Within r2SCAN, La2Rh3Sn (R-3m) is found to have an energy above hull of 18 meV/atom, a cohesive energy of 5.39 eV/atom, a states at Fermi level of 0.50 per eV per atom, an unenhanced Sommerfeld coefficient of 7.08 mJ/(mol K²), a density of 9.53 g/cm³ and a formation energy with spin-orbit coupling of -0.814 eV/atom.

Within r2SCAN, Mg2Pt4Al3 (Cmce) is found to have an energy above hull of 69 meV/atom, a cohesive energy of 5.06 eV/atom, a states at Fermi level of 0.32 per eV per atom, an unenhanced Sommerfeld coefficient of 6.75 mJ/(mol K²), a density of 10.28 g/cm³ and a formation energy with spin-orbit coupling of -0.924 eV/atom.

Within PBEsol+DMFT, YPtNiIn (P6_3mc) is found to have an electronic heat capacity coefficient γ of 7.468 mJ/(mol K²).

Within r2SCAN, TmFe6Sn6 (P6/mmm) is found to have an energy above hull of 61 meV/atom, a states at Fermi level of 0.42 per eV per atom, an unenhanced Sommerfeld coefficient of 12.9 mJ/(mol K²), a density of 8.94 g/cm³, a net moment without 4f moments of 0.00 μB per formula unit and a formation energy with spin-orbit coupling of -0.069 eV/atom.

AuAg (R-3m) was studied in PBEsol, where its entropy at 298.15 K equals 88.60 J/(mol K).

Within r2SCAN, La6Ru2Ag (C2/m) is found to have an energy above hull of 13 meV/atom, a cohesive energy of 4.62 eV/atom, a states at Fermi level of 0.72 per eV per atom, an unenhanced Sommerfeld coefficient of 15.30 mJ/(mol K²) and a density of 7.49 g/cm³.

Ti4MnAu3 (P4/mmm) was studied in PBEsol+DMFT, where its electronic heat capacity coefficient γ equals 25.784 mJ/(mol K²).

MgGaAlO4 (P4_122) was studied in r2SCAN, where its isochoric heat capacity (50 K) equals 5.6 J/(mol K), its isochoric heat capacity (100 K) equals 30.1 J/(mol K), its isochoric heat capacity (200 K) equals 86.8 J/(mol K), its isochoric heat capacity (298 K) equals 121.1 J/(mol K), its isochoric heat capacity (600 K) equals 157.5 J/(mol K) and its isochoric heat capacity (1000 K) equals 168.0 J/(mol K).

Ag5SiS4 (Pmmn) was studied in r2SCAN, where its energy above hull equals 104 meV/atom, its cohesive energy equals 3.32 eV/atom, its states at Fermi level equals 0.23 per eV per atom, its unenhanced Sommerfeld coefficient equals 5.5 mJ/(mol K²) and its density equals 5.33 g/cm³.

Within r2SCAN, Ag3RhF7 (Cm) is found to have an energy above hull of 21 meV/atom, a cohesive energy of 3.30 eV/atom, a states at Fermi level of 0.57 per eV per atom, an unenhanced Sommerfeld coefficient of 14.9 mJ/(mol K²) and a density of 6.06 g/cm³.

Within r2SCAN, YNiCu (Pmma) is found to have an energy above hull of 24 meV/atom, a cohesive energy of 4.51 eV/atom, a states at Fermi level of 0.68 per eV per atom, an unenhanced Sommerfeld coefficient of 4.77 mJ/(mol K²) and a density of 6.62 g/cm³.

Fe4Rh5Pt (P4/mmm) was studied in r2SCAN, where its energy above hull equals 41 meV/atom, its cohesive energy equals 5.34 eV/atom, its states at Fermi level equals 0.54 per eV per atom, its unenhanced Sommerfeld coefficient equals 12.7 mJ/(mol K²), its density equals 11.29 g/cm³ and its formation energy with spin-orbit coupling equals -0.180 eV/atom.

La4Si2Sb (I-42d) was studied in r2SCAN, where its energy above hull equals 9 meV/atom, its cohesive energy equals 4.89 eV/atom, its states at Fermi level equals 0.93 per eV per atom, its unenhanced Sommerfeld coefficient equals 15.33 mJ/(mol K²), its density equals 5.73 g/cm³ and its formation energy with spin-orbit coupling equals -0.953 eV/atom.

Y2SeI2 (R-3m) was studied in r2SCAN+rVV10, where its energy above hull equals 0.0 meV/atom, its cohesive energy equals 4.61 eV/atom, its states at Fermi level equals 0.32 per eV per atom, its unenhanced Sommerfeld coefficient equals 3.80 mJ/(mol K²), its density equals 5.43 g/cm³ and its formation energy with spin-orbit coupling equals -1.743 eV/atom.

ScMnFe2C (P4/mmm) was studied in PBEsol+DMFT, where its electronic heat capacity coefficient γ equals 53.30 mJ/(mol K²).

Within r2SCAN, La2Pd4CuSn3 (P-4m2) is found to have an energy above hull of 36 meV/atom, a cohesive energy of 4.55 eV/atom, a states at Fermi level of 0.57 per eV per atom, an unenhanced Sommerfeld coefficient of 13.4 mJ/(mol K²), a density of 8.56 g/cm³ and a formation energy with spin-orbit coupling of -0.752 eV/atom.

Within r2SCAN, Ga2B4N3P3 (C222) is found to have a lowest optical phonon at the zone centre (negative if imaginary) of 134.2 cm⁻¹, a mean linear thermal expansion coefficient at 300 K of 4.468 10⁻⁶/K, a mean Grüneisen parameter at 300 K of 1.024, a heat capacity at constant pressure at 300 K of 189.1 J/(mol K) and an entropy at 298.15 K of 147.5 J/(mol K).

Within r2SCAN+rVV10, Sr2Ag4BiSb3 (P-4m2) is found to have an energy above hull of 47 meV/atom, a cohesive energy of 3.23 eV/atom, a states at Fermi level of 0.25 per eV per atom, an unenhanced Sommerfeld coefficient of 5.8 mJ/(mol K²), a density of 7.47 g/cm³ and a formation energy with spin-orbit coupling of -0.471 eV/atom.

Sr2Zn5Ge3 (Ibam) was studied in r2SCAN, where its energy above hull equals 6 meV/atom, its cohesive energy equals 2.67 eV/atom, its states at Fermi level equals 0.25 per eV per atom, its unenhanced Sommerfeld coefficient equals 5.9 mJ/(mol K²) and its density equals 6.00 g/cm³.

Fe6ZnInN2 (R-3m) was studied in r2SCAN, where its energy above hull equals 65 meV/atom, its cohesive energy equals 4.16 eV/atom, its states at Fermi level equals 0.68 per eV per atom, its unenhanced Sommerfeld coefficient equals 16.1 mJ/(mol K²) and its density equals 7.76 g/cm³.

Within r2SCAN, Pt2GeSi2 (P2_1/m) is found to have an energy above hull of 107 meV/atom, a cohesive energy of 5.36 eV/atom, a states at Fermi level of 0.31 per eV per atom, an unenhanced Sommerfeld coefficient of 3.65 mJ/(mol K²), a density of 10.08 g/cm³ and a formation energy with spin-orbit coupling of -0.429 eV/atom.

Within PBEsol+DMFT, B19 TiPt (under uniaxial strain of +3% in the [010] direction) is found to have an electronic heat capacity coefficient γ of 6.852 mJ/(mol K²).

Cd4As5P3 (P2) was studied in PET-OMAD-S (machine-learned potential), where its mean linear thermal expansion coefficient at 300 K equals 9.362 10⁻⁶/K, its mean Grüneisen parameter at 300 K equals 0.726, its heat capacity at constant pressure at 300 K equals 280.7 J/(mol K) and its entropy at 298.15 K equals 440.5 J/(mol K).

The (110) surface plane of TiNiCuAl (F-43m) (4.2-Å-thick slab) was studied in PBEsol+DMFT, where its electronic heat capacity coefficient γ equals 5.816 mJ/(mol K²).

Within r2SCAN+rVV10, Ag4GeSb3Te8 (R-3m) is found to have an energy above hull of 13 meV/atom, a cohesive energy of 2.91 eV/atom, a states at Fermi level of 0.26 per eV per atom, an unenhanced Sommerfeld coefficient of 9.6 mJ/(mol K²), a density of 7.25 g/cm³ and a formation energy with spin-orbit coupling of -0.083 eV/atom.

Sr4Cu2Fe3O8Se2 (I4/mmm) was studied in r2SCAN, where its isochoric heat capacity (50 K) equals 103 J/(mol K), its isochoric heat capacity (100 K) equals 230 J/(mol K), its isochoric heat capacity (200 K) equals 357 J/(mol K), its isochoric heat capacity (298 K) equals 410 J/(mol K), its isochoric heat capacity (600 K) equals 456 J/(mol K) and its isochoric heat capacity (1000 K) equals 467 J/(mol K).

VCu5Al2 (P4/mmm) was studied in r2SCAN, where its energy above hull equals 65 meV/atom, its cohesive energy equals 4.06 eV/atom, its states at Fermi level equals 0.20 per eV per atom, its unenhanced Sommerfeld coefficient equals 3.84 mJ/(mol K²) and its density equals 6.95 g/cm³.

Within r2SCAN, GdOs2CP (Cmcm) is found to have a vibrational entropy (50 K) of 15.5 J/(mol K), a vibrational entropy (100 K) of 48.0 J/(mol K), a vibrational entropy (200 K) of 102.5 J/(mol K), a vibrational entropy (298 K) of 142.5 J/(mol K), a vibrational entropy (600 K) of 221.5 J/(mol K) and a vibrational entropy (1000 K) of 283.0 J/(mol K).

AgNiSnS4 (Imma) was studied in r2SCAN, where its energy above hull equals 47 meV/atom, its cohesive energy equals 3.61 eV/atom, its states at Fermi level equals 0.26 per eV per atom, its unenhanced Sommerfeld coefficient equals 4.34 mJ/(mol K²), its density equals 4.96 g/cm³ and its formation energy with spin-orbit coupling equals -0.381 eV/atom.

Within r2SCAN, Fe6Al5 (C2/m) is found to have an energy above hull of 37 meV/atom, a cohesive energy of 4.38 eV/atom, a states at Fermi level of 0.39 per eV per atom, an unenhanced Sommerfeld coefficient of 10.0 mJ/(mol K²) and a density of 5.44 g/cm³.

Within r2SCAN+DMFT at 600 K with a fixed double counting, TiNbAs (Pnma) is found to have a magnetic ions' share of the states at the poorer edge of the gap by DMFT, taken as 0 if there is no gap or a wide band sets it of 0.00 % and an electronic heat capacity coefficient by DMFT of 4.35 mJ/(mol K²).

Within r2SCAN, Lu2Os2Si2C (C2/m) is found to have an energy above hull of 0.0 meV/atom, a cohesive energy of 6.74 eV/atom, a states at Fermi level of 0.27 per eV per atom, an unenhanced Sommerfeld coefficient of 4.34 mJ/(mol K²), a density of 11.75 g/cm³ and a formation energy with spin-orbit coupling of -0.753 eV/atom.